r²SCAN predicts that LaPd4Ga (Cmmm) has a volume of the conventional unit cell (12 atoms) of 218.2 Å³.
r²SCAN+D4 predicts that Cs2AgVS4 (Fddd) has a volume of the conventional unit cell (64 atoms) of 1980 Å³.
PBEsol predicts that CaAgAl4Ge2 (R-3m) has a volume of the conventional unit cell (hexagonal axes) of 482.3 Å³ and a number of formula units Z of 3.
r²SCAN+rVV10 gives Sr2Pd2Sn (Fdd2) a volume of the conventional unit cell (40 atoms) of 1018 Å³.